Calculated properties

Crystal & Symmetry & Functional & E$_{hull}$ [meV/atom] & Cohesion energy [eV/atom] & DOS at E$_{F}$ [per eV per atom] & Bare Sommerfeld coefficient [mJ/(mol K²)] & Mass density [g cm⁻³] & Energy of formation including the spin-orbit interaction [eV/atom] \\
\hline
BiNb$_{6}$Sb & Pm$\bar{3}$, No. 200 & r2SCAN & 3 & 5.63 & 0.32 & 6.08 & 9.81 & -0.184 \\
Bi$_{4}$Pt$_{3}$Te$_{2}$ & P31m, No. 157 & r²SCAN+rVV10 & 27 & 4.04 & 0.38 & 8.01 & 11.77 & -0.275 \\